Sr4PbFe3O12 (Im-3, cubic)
functional: DFT-PBE
calculated density: 6.00 g/cc
decomposition energy ΔEd (compound minus competing phases): 78 meV/atom
atomisation energy per atom: 4.92 eV atom⁻¹
N(EF): 0.12 per eV per atom

MgHgBi (Pnma, orthorhombic)
functional: DFT (r2SCAN)
calculated density: 8.86 g/cc
atomisation energy per atom: 1.57 eV atom⁻¹
N(EF): 0.39 per eV per atom

Bi3AlO6 (R-3)
functional: r2SCAN+D4
calculated density: 9.03 g/cc

RbZr2N3 (I4/mmm, tetragonal)
functional: DFT (r2SCAN)
calculated density: 5.34 g/cc
decomposition energy ΔEd (compound minus competing phases): -72 meV/atom